First-principles data

| Compound | Space group | Theory | Result |
|---|---|---|---|
| La2Hf2O7 | C2/m, monoclinic | r2SCAN+D3(BJ)-ATM | unit cell volume (22 atoms) 394.7 Å³ |
| NbCrF6 | P4/mmm | DFT (r2SCAN) | volume of the conventional unit cell (8 atoms) 133.4 Å³; volume per atom 16.68 Å³ |
| PbSiP2 | I-42d, tetragonal | rSCAN | cell volume (Z = 4) 362.3 Å³; volume per atom 22.64 Å³ |
| K2CuH2F8 | P21/c | DFT (r2SCAN) | volume of the unit cell (Z = 2) 346.1 Å³; volume per atom 13.31 Å³ |
| Sb2S3 | Pnma | PBE+D3(BJ) | conventional cell volume (Z = 4) 468.0 Å³ |
| rutile ZnF2 | P42/mnm | PBEsol, at 300 K with vibrations, on the crystal relaxed again in that | conventional cell volume 70.44 Å³; number of atoms in the cell 6 |
| La4Y6Pd3Pt | P1, triclinic | DFT (PBEsol) | cell volume V 377.9 Å³; number of atoms in the cell 14 |
| chalcopyrite CdSiAs2 | - | HISS | unit-cell volume 377.4 Å³; number of atoms in the cell 16 |
| BaCaSn2O6 | P4/mmm | AM05 | cell volume V 138.2 Å³; number of atoms in the cell 10 |
| ordered AgBr0.5I0.5 | P4/mmm, tetragonal | PBEsol+D3 | volume of the unit cell (4 atoms) 96.16 Å³ |
| InGa2Al2P5 | I-4m2, tetragonal | hybrid DFT (HSE06) | cell volume V (20 atoms) 428.9 Å³; volume per atom 21.44 Å³ |
| SnGe2S2O4 | P1, triclinic | DFT (PBEsol) | unit cell volume 158.1 Å³; number of formula units Z 1 |
| Ti4AlC3 | P6_3/mmc, hexagonal | DFT (r2SCAN) | unit-cell volume 192.8 Å³; number of formula units Z 2; volume per atom 12.05 Å³ |
| Ga4AlN2As3 | R3m, rhombohedral | DFT (r2SCAN) | unit cell volume (hexagonal axes, Z = 3) 530.7 Å³ |
| NbAl | Cmmm, orthorhombic | DFT (PBEsol) | unit cell volume 197.1 Å³; number of atoms in the cell 12; volume per atom 16.43 Å³ |
| FeB-type TiSi | Pnma, orthorhombic | PET-OMATPES (a learned potential that was trained on r2SCAN), at its own relaxed structure and not DFT's | cell volume V (8 atoms) 118.1 Å³ |